DFT results

Sn₄Y₃ (space group #63) was studied in DFT (r2SCAN), where its imaginary part of the interband dielectric function at 3 eV equals 16 and its imaginary part of the interband dielectric function at 5 eV equals 8.6.

Al₂CdCl₈ (space group #7) was studied in r²SCAN+rVV10, where its C46 equals -0.2 GPa.

Within DFT (r2SCAN), Au₂Gd (space group #139) is found to have a N(E_F) of 0.40 per eV per atom.

Within DFT (r2SCAN), Li₄ZnN₆H₁₂ (space group #20) is found to have a C44 of 16.8 GPa, a C55 of 13.6 GPa and a C66 of 15.8 GPa.

Within DFT (r2SCAN), Ag2MoO4 (space group Cm) is found to have an average electron effective mass of 0.92 mₑ.

Within r²SCAN+D4+SOC, ZnGaLa (space group #12) is found to have a mean density of states in a window of roughly ±0.2 eV centred on E_F of 0.392 states/eV per atom.

Si (111) covered by La₅Si₃, with interfacial Al was studied in DFT (r2SCAN), where its interfacial energy γ equals -0.04 J m-2.

HgLi₄P₂ (space group #9) was studied in r²SCAN+rVV10, where its bulk modulus equals 51 GPa.

Within r²SCAN with HSE06 band edges, Ta on Si's site in zinc-blende GeSi (space group F-43m) (in the growth that favours it most) (remark: further charges may be stable) is found to have a defect formation energy of the 0 charge state for E_F at the valence band edge of 4.97 eV, a defect formation energy of the -1 charge state for E_F at the valence band edge of 5.69 eV, a defect formation energy of the -2 charge state for E_F at the valence band edge of 6.95 eV and a defect formation energy of the -3 charge state for E_F at the valence band edge of 8.55 eV.

Ta5Ge (space group Cmmm) was studied in DFT (r2SCAN), where its average interband dielectric loss factor ε″ over the 800–2500 nm band equals 47.

Ni₄Y₃Ca₃ (space group #38) was studied in DFT (r2SCAN), where its mean atomic volume equals 22.9 Å³/atom.

PtDyF₇ (space group #14) was studied in DFT (r2SCAN) (remark: 4f levels left out), where its theoretical minimum direct band gap equals 2.95 eV, its theoretical band-gap energy (incl. SOC) equals 2.75 eV and its theoretical smallest direct gap including spin–orbit coupling (SOC) equals 2.75 eV.